Simulation summary

Task: estimate the PBEsol result for HfTiMo2Si4 (hafnium titanium molybdenum silicide) in Pm, monoclinic.
Answer: unit-cell volume 118.4 Å³ and number of formula units Z 1

Task: estimate the PW91 result for Fe in Fm-3m (remark: doubtful).
Answer: unit-cell volume 41.04 Å³ and number of atoms in the cell 4

Q: What does r2SCAN give for Ba3Rh2ZrO9 in P63/mmc?
A: The cell volume (30 atoms) is 418.8 Å³ and the volume per atom is 13.96 Å³.

Task: estimate the r2SCAN+SOC result for intermetallic BaGa4Al3 in P4/mmm, tetragonal.
Answer: unit cell volume 172.5 Å³ and number of atoms in the cell 8

Task: estimate the PBEsol result for ZrNi4As2 (zirconium nickel arsenide) in P42/mnm, tetragonal.
Answer: conventional cell volume 181.4 Å³ and number of formula units Z 2

Task: estimate the PBE+U result for Sr2HfTiO6 in Fm-3m.
Answer: unit cell volume 532.2 Å³ and number of formula units Z 4

Q: What does r2SCAN give for Ba2Sc2O5 (barium scandium oxide) in Ima2, orthorhombic?
A: The volume of the conventional unit cell (Z = 4) is 586.8 Å³.

Task: estimate the r2SCAN+rVV10 result for Cd3Se2S in P3m1, trigonal.
Answer: cell volume 163.4 Å³, number of atoms in the cell 6 and volume per atom 27.23 Å³

Task: estimate the r2SCAN+rVV10 result for K2AgSb (potassium silver antimonide) in R3m, rhombohedral.
Answer: unit-cell volume (hexagonal axes) 367.2 Å³, number of formula units Z 3 and volume per atom 30.60 Å³

Q: What does PBEsol give for intermetallic Fe10Ga5Sn in Immm, orthorhombic?
A: The unit-cell volume (32 atoms) is 399.0 Å³.

Q: What does MACE-MPA-0 (machine-learned potential) give for intermetallic Au2HgInSn in P-6m2, hexagonal?
A: The unit cell volume is 246.7 Å³ and the number of formula units Z is 2.

Q: What does rVV10 give for sudovikovite (PtSe2)?
A: The volume of the unit cell is 65.74 Å³, the number of atoms in the cell is 3 and the volume per atom is 21.91 Å³.

Q: What does PBEsol give for Pb2TaNbO7 (lead tantalum niobium oxide) in Amm2, orthorhombic?
A: The volume of the conventional unit cell is 614.1 Å³ and the number of atoms in the cell is 44.

Task: estimate the r2SCAN result for CdScGaC2 in P-4m2.
Answer: cell volume (5 atoms) 79.09 Å³ and volume per atom 15.82 Å³

Task: estimate the r2SCAN+SOC result for Sc4As3Se in Pm-3m, cubic.
Answer: unit cell volume 163.2 Å³ and number of atoms in the cell 8

Task: estimate the r2SCAN+rVV10 result for PbGaCl3 (lead gallium chloride) in C2/m, monoclinic.
Answer: unit cell volume 581.4 Å³, number of atoms in the cell 20 and volume per atom 29.07 Å³

Q: What does PBEsol give for LaLiAuAg in R3m?
A: The volume of the unit cell (hexagonal axes) is 259.0 Å³ and the number of formula units Z is 3.

Task: estimate the r2SCAN result for monoclinic SrBiO3.
Answer: volume of the unit cell 309.6 Å³ and number of atoms in the cell 20

Q: What does PET-MAD-S 1.6 (machine-learned potential) give for AgBO2 in I-42d, tetragonal?
A: The unit-cell volume (16 atoms) is 147.6 Å³.

Task: estimate the r2SCAN+SOC result for intermetallic BaAg3In in I4mm, tetragonal.
Answer: cell volume V (10 atoms) 261.5 Å³ and volume per atom 26.15 Å³

Q: What does PBEsol give for CoPtNi2Si4 (cobalt platinum nickel silicide) in Pm, monoclinic?
A: The unit cell volume is 100.0 Å³, the number of atoms in the cell is 8 and the volume per atom is 12.51 Å³.

Task: estimate the r2SCAN result for RuIr4Pd2Hg2CdGa6 in Pmm2, orthorhombic.
Answer: volume of the unit cell (Z = 1) 248.2 Å³

Task: estimate the PBE result for Li3Te4TaO12 in P1, triclinic.
Answer: volume of the unit cell 293.3 Å³ and number of formula units Z 1

Task: estimate the r2SCAN+rVV10 result for MgHgZn2Te4 (magnesium mercury zinc telluride) in I-42m, tetragonal.
Answer: conventional cell volume 495.2 Å³ and number of formula units Z 2